We ran r²SCAN and r²SCAN+rVV10 on Ba3SnTe4 (P4/mmm, No. 123) (remark: has imaginary modes) and found that its high-frequency dielectric constant ε_∞ is 9.31, its refractive index is 3.05, its double refraction is 0.565, its reflectivity below the band gap is 0.256, its electronic polarizability α_e is 57.0 Å³ per formula unit and its highest longitudinal-optic (LO) polar mode frequency is 150 cm^-1. When CoBO3 (R-3c, No. 167) is calculated with hybrid DFT (HSE06), the high-frequency dielectric constant ε_∞ is 5.03, the refractive index is 2.24, the double refraction is 0.094, the reflectivity below the band gap is 0.147 and the electronic polarizability α_e is 5.36 Å³ per formula unit. When Gd2RuO6 (C2/c, No. 15) is calculated with r²SCAN and HSE06, the high-frequency dielectric constant ε_∞ is 4.80, the ionic dielectric constant is 13.6, the refractive index is 2.19, the double refraction is 0.129, the reflectivity below the band gap is 0.139 and the electronic polarizability α_e is 15.8 Å³ per formula unit. We ran r²SCAN+rVV10 and HSE06 on Cs2TaCl6 (Fm-3m) and found that its high-frequency dielectric constant ε_∞ is 3.01, its ionic dielectric constant is 2.27, its refractive index is 1.73, its double refraction is 0.000, its reflectivity below the band gap is 0.072 and its electronic polarizability α_e is 25.5 Å³ per formula unit. We ran r²SCAN and r²SCAN+rVV10 on PdN2F2 (C2/m, No. 12) and found that its high-frequency dielectric constant ε_∞ is 2.66, its ionic dielectric constant is 0.65, its refractive index is 1.63, its double refraction is 0.251, its reflectivity below the band gap is 0.057 and its electronic polarizability α_e is 6.72 Å³ per formula unit. We ran PBEsol+U on Sr2Cu3O5 (Immm, No. 71) (remark: has imaginary modes) and found that its high-frequency dielectric constant ε_∞ is 9.20, its refractive index is 3.03, its double refraction is 1.237, its reflectivity below the band gap is 0.254, its electronic polarizability α_e is 21.5 Å³ per formula unit and its highest longitudinal-optic (LO) polar mode frequency is 576 cm^-1. We ran hybrid DFT (HSE06) on Ca(NH2)2 (calcium amide) (P21/c, No. 14) and found that its high-frequency dielectric constant ε_∞ is 2.73, its refractive index is 1.65, its double refraction is 0.018, its reflectivity below the band gap is 0.060 and its electronic polarizability α_e is 5.86 Å³ per formula unit. When xenotime-type dysprosium arsenate is calculated with hybrid DFT (HSE06), the high-frequency dielectric constant ε_∞ is 3.22, the refractive index is 1.79, the double refraction is 0.110, the reflectivity below the band gap is 0.081 and the electronic polarizability α_e is 7.95 Å³ per formula unit. When KNaSmNbO5 (P4/nmm) is calculated with hybrid DFT (HSE06), the high-frequency dielectric constant ε_∞ is 3.20, the refractive index is 1.79, the double refraction is 0.047, the reflectivity below the band gap is 0.080 and the electronic polarizability α_e is 13.4 Å³ per formula unit. We ran DFT (r2SCAN) on Cd4ZnS5 (R3m) and found that its high-frequency dielectric constant ε_∞ is 5.51, its ionic dielectric constant is 3.71, its refractive index is 2.35, its double refraction is 0.016, its reflectivity below the band gap is 0.162 and its electronic polarizability α_e is 34.7 Å³ per formula unit. When K4BeAs2 (R-3m, No. 166) is calculated with r²SCAN and r²SCAN+rVV10, the high-frequency dielectric constant ε_∞ is 4.20, the ionic dielectric constant is 3.38, the refractive index is 2.05, the double refraction is 0.215, the reflectivity below the band gap is 0.118 and the electronic polarizability α_e is 29.0 Å³ per formula unit. When Sr4NiRe2O12 (R-3m, No. 166) is calculated with r²SCAN+U and HSE06 (remark: has imaginary modes), the high-frequency dielectric constant ε_∞ is 4.52, the refractive index is 2.13, the double refraction is 0.019, the reflectivity below the band gap is 0.130, the electronic polarizability α_e is 30.4 Å³ per formula unit and the highest longitudinal-optic (LO) polar mode frequency is 866 cm^-1. When Ba3Sn2O7 (I4/mmm) is calculated with hybrid DFT (HSE06), the high-frequency dielectric constant ε_∞ is 3.93, the refractive index is 1.98, the double refraction is 0.011, the reflectivity below the band gap is 0.109 and the electronic polarizability α_e is 21.9 Å³ per formula unit. We ran hybrid DFT (HSE06) on Cu2ZnGeTe2S2 (Fmm2) and found that its high-frequency dielectric constant ε_∞ is 8.94, its refractive index is 2.99, its double refraction is 0.158, its reflectivity below the band gap is 0.249 and its electronic polarizability α_e is 31.4 Å³ per formula unit. When V4Co5As5 (I-4, No. 82) is calculated with DFT (r2SCAN), the high-frequency dielectric constant ε_∞ is 22.8, the ionic dielectric constant is 10.7, the refractive index is 4.77, the double refraction is 0.018, the reflectivity below the band gap is 0.427 and the electronic polarizability α_e is 42.0 Å³ per formula unit. When TlYSe2 (R-3m, No. 166) is calculated with hybrid DFT (HSE06), the high-frequency dielectric constant ε_∞ is 7.14, the refractive index is 2.67, the double refraction is 0.143, the reflectivity below the band gap is 0.207 and the electronic polarizability α_e is 18.3 Å³ per formula unit. When AuGaO2 (R-3m, No. 166) is calculated with hybrid DFT (HSE06), the high-frequency dielectric constant ε_∞ is 6.68, the refractive index is 2.58, the double refraction is 0.442, the reflectivity below the band gap is 0.195 and the electronic polarizability α_e is 7.52 Å³ per formula unit. We ran DFT (r2SCAN) on CaZnSnF6 (P312) (remark: has imaginary modes) and found that its high-frequency dielectric constant ε_∞ is 2.68, its refractive index is 1.64, its double refraction is 0.005, its reflectivity below the band gap is 0.058, its electronic polarizability α_e is 11.8 Å³ per formula unit and its highest longitudinal-optic (LO) polar mode frequency is 458 cm^-1. We ran DFT (r2SCAN) on scheelite-type sodium periodate and found that its high-frequency dielectric constant ε_∞ is 2.96. We ran hybrid DFT (HSE06) on In3SeF7 (P3m1, No. 156) and found that its high-frequency dielectric constant ε_∞ is 2.32, its refractive index is 1.52, its double refraction is 0.086, its reflectivity below the band gap is 0.043 and its electronic polarizability α_e is 16.6 Å³ per formula unit. When Mg2Ga2Se4S (P-3m1, No. 164) is calculated with hybrid DFT (HSE06), the high-frequency dielectric constant ε_∞ is 5.87, the refractive index is 2.42, the double refraction is 0.053, the reflectivity below the band gap is 0.173 and the electronic polarizability α_e is 29.9 Å³ per formula unit. We ran hybrid DFT (HSE06) on PtSnS4 (C2/m) and found that its high-frequency dielectric constant ε_∞ is 8.47, its refractive index is 2.91, its double refraction is 0.813, its reflectivity below the band gap is 0.239 and its electronic polarizability α_e is 21.4 Å³ per formula unit. We ran DFT (r2SCAN) on praseodymium zirconate pyrochlore and found that its high-frequency dielectric constant ε_∞ is 4.45, its ionic dielectric constant is 27.9, its refractive index is 2.11, its double refraction is 0.000, its reflectivity below the band gap is 0.127 and its electronic polarizability α_e is 19.9 Å³ per formula unit. We ran PBE0 on pyrochlore yttrium hafnate and found that its high-frequency dielectric constant ε_∞ is 3.95, its lowest optical phonon frequency ω_opt(Γ) is 39 cm^-1 and its highest zone-centre vibrational frequency including the LO shift is 807 cm^-1.